{"formula": "AgCuGa", "sg": "Cc", "xc": "LDA (VWN)", "calculated VBM–CBM gap [eV]": 0.00}
{"formula": "AuCu", "sg": "Pm-3m, cubic", "xc": "DFT-LDA", "DOS near E_F (about ±0.2 eV) [states/eV per atom]": 0.290, "average v_F [10⁵ m/s]": 12.41}
{"formula": "SrIrGaSn", "sg": "R3m", "xc": "r²SCAN", "400–700 nm absorption cross section per volume of a sphere in water in the small-particle limit [μm²/μm³]": 26, "700–1350 nm absorption cross section per volume of a sphere in water in the small-particle limit [μm²/μm³]": 5.8}
{"formula": "Ag8Sb5As3S16", "sg": "P1, triclinic", "xc": "r²SCAN", "energy separation ΔE to the next valence band [eV]": 0.00}
{"formula": "Na2TiF6 (sodium fluorotitanate)", "sg": "P321, trigonal", "experiment": "refractive index 1.419 (hexagonal, at 589 nm, in the basal plane), refractive index 1.412 (hexagonal, at 589 nm, along c)", "xc": "r²SCAN", "refractive index n_⊥ for polarisation normal to c": 1.440, "refractive index for polarisation parallel to the c-axis": 1.428}
{"formula": "Ba2Zn2P2O", "sg": "C2/m, monoclinic", "case": "hole-type charge carriers", "xc": "HSE06 with spin–orbit coupling", "S at carrier concentration 1e+18 cm⁻³ and T = 600 K [μV/K]": 680, "S at carrier concentration 1e+19 cm⁻³ and T = 600 K [μV/K]": 483, "S at carrier concentration 1e+20 cm⁻³ and T = 600 K [μV/K]": 294, "S at carrier concentration 1e+21 cm⁻³ and T = 600 K [μV/K]": 119}
{"formula": "La5Co4", "sg": "C2/m", "xc": "r²SCAN", "net magnetization [Bohr magnetons per atom]": 0.00}
{"formula": "Mg2Pd5GaSi2", "sg": "P4/mbm, tetragonal", "xc": "r²SCAN", "unscreened Drude ħω_p [eV]": 4.02, "smallest eigenvalue of the unscreened plasma frequency tensor [eV]": 3.33, "position of the lowest plasmon resonance [eV]": 12.63, "plasmonic quality factor −ε_1/ε_2 at 633 nm": 0.35, "total solar absorptance of an opaque surface [%]": 35, "luminous transmittance T_lum for a 10 nm thin film [%]": 31}
{"formula": "Pu3AsO3", "sg": "R-3, rhombohedral", "xc": "r²SCAN", "N(E_F) with SOC [per eV per atom]": 0.87}
{"formula": "Hf4GaN2", "sg": "Cmcm, orthorhombic", "xc": "r²SCAN", "R(450 nm) [%]": 43, "R(550 nm) [%]": 48, "R(633 nm) [%]": 52, "R(650 nm) [%]": 52}
{"formula": "Al2Ge2O7", "sg": "C2/c", "case": "interstitial O, in the growth that favours it most", "xc": "r2SCAN with HSE06 band edges", "formation energy with the Fermi level at midgap [eV]": 3.26}
{"formula": "Ca2LaZn3", "sg": "Cmmm, orthorhombic", "xc": "r²SCAN", "interband imaginary permittivity ε″ at 0.5 eV": 79, "interband imaginary permittivity ε″ at 0.75 eV": 46, "interband imaginary permittivity ε″ at 1 eV": 30, "interband imaginary permittivity ε″ at 1.25 eV": 21, "interband imaginary permittivity ε″ at 1.5 eV": 17, "interband imaginary permittivity ε″ at 2 eV": 15}
{"formula": "NiZn", "sg": "Pm-3m, cubic", "case": "same cell size and shape as NiNb", "xc": "GGA-PBEsol", "DOS near E_F (about ±0.2 eV) [states/eV per atom]": 0.689, "average v_F [10⁵ m/s]": 4.314, "largest single-site spin moment (m_max) [Bohr magnetons]": 0.000}
{"formula": "IrSbAs", "sg": "P2_1/c, monoclinic", "case": "Se dopant on an As site", "xc": "r2SCAN with HSE06 band edges", "remark": "further charges may be stable", "zero-phonon transition energy for hole capture by the q = -1 defect [eV]": 0.87, "lattice relaxation energy for hole capture by the -1 charge state [eV]": 0.26, "average vibrational quantum for hole capture by a center of charge -1 [meV]": 17, "lower bound to the Huang-Rhys S factor for hole capture at a centre in charge state -1": 15.5, "classical hole capture barrier (q = -1) [eV]": 0.35, "E_em (radiative h⁺ capture, initial charge -1) [eV]": 0.61}
{"formula": "HfNb2", "sg": "Cmcm, orthorhombic", "xc": "GGA-PBEsol", "minimum optical phonon frequency ω_min at the Γ point (imaginary modes negative) [cm-1]": 67.58}
{"formula": "Pd9Bi2Sb", "sg": "P4/mmm, tetragonal", "xc": "r²SCAN", "electronic DOS at the Fermi energy [per eV per atom]": 0.94}
{"formula": "MgAg3Al2", "sg": "P6_3/mmc, hexagonal", "xc": "r²SCAN", "volume per atom [A^3/atom]": 17.2}
{"formula": "AgAlO2(10-10) on a cubic SrZrO3(110) substrate", "xc": "r2SCAN+rVV10 with HSE06 band edges", "valence-band edge of AgAlO2 above that of SrZrO3 [eV]": 1.47, "conduction-band edge of AgAlO2 above that of SrZrO3 [eV]": -0.502}
{"formula": "Mo2AuC", "sg": "R-3m", "xc": "MACE-MPA-0 (machine-learned potential)", "minimum optical phonon frequency ω_min at the Γ point (imaginary modes negative) [cm-1]": 63.63}
{"formula": "Ba2GeSe2S2", "sg": "P21/m", "xc": "r2SCAN+rVV10", "Se rms displacement from equilibrium along a, ⟨u_a²⟩^(1/2), at 298 K [Å]": 0.125, "square root of the b-axis mean-square displacement of Se at 298 K [Å]": 0.145, "u_rms,∥c(Se, 298 K) [Å]": 0.107, "S rms displacement from equilibrium along a, ⟨u_a²⟩^(1/2), at 298 K [Å]": 0.121, "square root of the b-axis mean-square displacement of S at 298 K [Å]": 0.099, "u_rms,∥c(S, 298 K) [Å]": 0.122}
{"formula": "YBi2InO6", "sg": "P2_1/c, monoclinic", "xc": "r²SCAN", "second-order elastic constant C46 [GPa]": -3.8}
{"formula": "Co2NiPd8", "sg": "C2/m, monoclinic", "xc": "r²SCAN", "Drude plasma frequency [eV]": 4.59, "Fermi velocity v_F (rms) [×10⁵ m/s]": 4.11, "product of resistivity and mean free path [×10⁻¹⁶ Ω m²]": 12.8, "minimum plasma frequency [eV]": 4.18, "largest intraband plasma frequency [eV]": 5.03, "figure of merit ρλ along the optimal transport axis [×10⁻¹⁶ Ω m²]": 11.3}
{"formula": "Cu2HgGeSe3S", "sg": "Cm, monoclinic", "case": "for T = 300 K", "xc": "r²SCAN", "lattice thermal conductivity (k_L) [W/(m K)]": 1.6, "k_L (no isotope scattering) [W/(m K)]": 1.6, "lattice thermal conductivity including grain-boundary scattering (100 nm grains) [W/(m K)]": 0.93, "lattice thermal diffusivity α_L [mm²/s]": 0.91, "constant-volume heat capacity [MJ/(m³ K)]": 1.76, "heat-capacity-weighted phonon–phonon linewidth in per cent of frequency": 4.4}
{"formula": "CrZnAl2", "sg": "P4/mmm, tetragonal", "xc": "r²SCAN", "unscreened Drude ħω_p [eV]": 5.99, "smallest eigenvalue of the unscreened plasma frequency tensor [eV]": 5.79, "position of the lowest plasmon resonance [eV]": 16.05, "total solar absorptance of an opaque surface [%]": 41, "luminous transmittance T_lum for a 10 nm thin film [%]": 21, "spectral extent of optical hyperbolicity [eV]": 0.00}